Experiment gives Fe0.25Ni0.75 (Pm-3m) a saturation moment per atom of 1.22 μB (single crystal, 300 K, atomically ordered, volume magnetization). Ni₃Fe (Cmmm) was studied in DFT (r2SCAN), where its magnetic moment per atom equals 1.28 Bohr magnetons per atom.
BiSrO₂Cl (Cmcm) (calculated at 300 K) was studied in DFT (r2SCAN), where its median heat-carrier MFP equals 12 nm, its median v_g (heat carriers) equals 2.1 km/s and its median lifetime of heat-carrying phonons equals 6.6 ps.
nickelous sulfate (NiSO₄) (P2₁/m) was studied in r2SCAN+U+rVV10 (remark: without LO-TO splitting), where its highest optical phonon frequency at Γ equals 1232 cm⁻¹.
AgCaTe₂ (P4/mmm) was studied in DFT (r2SCAN), where its volume equals 29.1 Å³/atom.
rhabdophane-type samarium(III) phosphate (P6₄22) was studied in hybrid DFT (HSE06), where its high-frequency relative permittivity equals 2.69, its n equals 1.64, its linear birefringence equals 0.090, its reflectivity below the band gap equals 0.059 and its electronic polarizability volume equals 7.73 Å³ per formula unit.
Within HISS+SOC, ZnGa₂ (C2/m) (remark: doubtful) is found to have an average v_F of 15.62 10⁵ m/s.
A Ga substitutional on Ge in Al₂ZnGeN₄ (I-42m) (reservoirs: phases into which the host would decompose) was studied in r2SCAN with HSE06 band edges (remark: further charges may be stable), where its ΔH_f (E_F = E_VBM + E_g/2) equals 1.14 eV.
Within DFT (r2SCAN), a neutral Ba vacancy in Ba2VN3 (Cmce) (site 8f at 0 0.06 0.15, Ba-rich) is found to have a formation energy of 5.11 eV.
FeTlBr₃ (Pnma) was studied in r2SCAN+U+rVV10, where its root-mean-square displacement of bromine atoms along a at 298 K equals 0.135 Å, its √⟨u_b²⟩ of Br at 298 K equals 0.124 Å and its rms vibrational amplitude of bromine in the c direction at 298 K equals 0.128 Å.
TiCrAgS₄ (P2/m) was studied in DFT (r2SCAN), where its 3p orbital population per S atom (occupied states) equals 4.7 and its occupied S 3p band center relative to the valence band maximum equals -3.17 eV.
ZrSe₂Br₂ (C2/m) was studied in r2SCAN+rVV10 shifted to the HSE06 gap, where its static index of refraction (electronic only) equals 2.47, its high-frequency relative permittivity equals 6.09, its refractive index at 589 nm equals 2.71, its long-wavelength refractive-index anisotropy equals 0.209, its double refraction for 589 nm light equals 0.262 and its direct absorption onset at α = 1 μm⁻¹ equals 2.36 eV.
Within DFT (r2SCAN), monoclinic GaAlO3 (C2/m) is found to have a volume of 10.0 Å³/atom.